DFT results

According to r²SCAN-L, C₃Si (space group Pmma, orthorhombic) (+3% biaxial strain in the (001) plane) has an E(ε) − E(0) of 25.35 meV per atom and a mean in-plane stress σ_∥ (positive = tensile) of 16.27 GPa.

At the PET-OMat-S (machine-learned potential) level, V₃NbAl₂N₂ (space group P3m1, trigonal) (-1.5% biaxial strain in the (11-20) plane) shows an E(ε) − E(0) of 6.445 meV per atom and a mean in-plane stress σ_∥ (positive = tensile) of -5.472 GPa.

According to MACE-MPA-0 (machine-learned potential), HfNbCoGe₂ (space group C2/m, monoclinic) (+2% biaxial strain in the (001) plane) has an E(ε) − E(0) of 6.120 meV per atom and a mean in-plane stress σ_∥ (positive = tensile) of 2.481 GPa.

According to MACE-MPA-0 (machine-learned potential), GaAl₂N₃ (space group Immm, orthorhombic) (-0.75% biaxial strain in the (010) plane) has an E(ε) − E(0) of 1.079 meV per atom and a mean in-plane stress σ_∥ (positive = tensile) of -2.648 GPa.

According to PET-OMat-S (machine-learned potential), La₂Y₃PdPt (space group P1̄, triclinic) (+1.5% biaxial strain in the (001) plane, other dimensions held) has an E(ε) − E(0) of 4.002 meV per atom and a mean in-plane stress σ_∥ (positive = tensile) of 1.450 GPa.

According to GGA-PBEsol, LiNbO3-type ZnSnO₃ (+3% uniaxial strain along [1-100]) has an E(ε) − E(0) of 6.683 meV per atom and a uniaxial stress (tension positive) of 6.290 GPa.

At the MEAM (force field) level, L12 Pt₃Al (-1% biaxial strain in the (111) plane) shows an E(ε) − E(0) of 3.578 meV per atom and a mean in-plane stress σ_∥ (positive = tensile) of -4.050 GPa.

According to PET-OMAD-S+D3(BJ) (machine-learned potential), CsYHgSe₃ (space group Cmcm, orthorhombic) (-0.75% uniaxial strain along [010]) has an E(ε) − E(0) of 0.159 meV per atom and a uniaxial stress (tension positive) of -0.235 GPa.

According to CHGNet 0.3.0 (machine-learned potential), Zn5Se3STe (space group Cm) (+2% biaxial strain in the (001) plane) has an E(ε) − E(0) of 2.620 meV per atom and a mean in-plane stress σ_∥ (positive = tensile) of 0.874 GPa.

At the GGA-PBEsol level, AgCu₈ (space group I4/mmm, tetragonal) (+2.4% biaxial strain in the (001) plane, other dimensions held) shows an E(ε) − E(0) of 13.07 meV per atom and a mean in-plane stress σ_∥ (positive = tensile) of 7.007 GPa.

At the r²SCAN level, CuAg₂C₃N₃S₃ (space group Cm, monoclinic) (+3.6% biaxial strain in the (001) plane) shows an E(ε) − E(0) of 6.818 meV per atom and a mean in-plane stress σ_∥ (positive = tensile) of 1.418 GPa.

According to r²SCAN, NiAgGa4 (space group P4/mmm) (-3% uniaxial strain along [001]) (remark: doubtful) has an E(ε) − E(0) of 2.154 meV per atom.

According to MACE-MPA-0 (machine-learned potential), Hf₂Mo (space group Cmcm, orthorhombic) (-1% uniaxial strain along [010]) has an E(ε) − E(0) of 0.764 meV per atom and a uniaxial stress (tension positive) of -1.209 GPa.

According to SevenNet-l3i5 (machine-learned potential), Fe₉Al₈In₄ (space group P1, triclinic) (+0.75% biaxial strain in the (100) plane) has an E(ε) − E(0) of 0.878 meV per atom and a mean in-plane stress σ_∥ (positive = tensile) of 1.235 GPa.

According to PET-MAD-S 1.6 (machine-learned potential), GeSi₆C (space group Amm2, orthorhombic) (+0.75% uniaxial strain along [001]) has an E(ε) − E(0) of 0.416 meV per atom and a uniaxial stress (tension positive) of 0.991 GPa.

According to LDA, rutile PbO₂ (+2.4% biaxial strain in the (100) plane, other dimensions held) has an E(ε) − E(0) of 16.51 meV per atom and a mean in-plane stress σ_∥ (positive = tensile) of 7.555 GPa.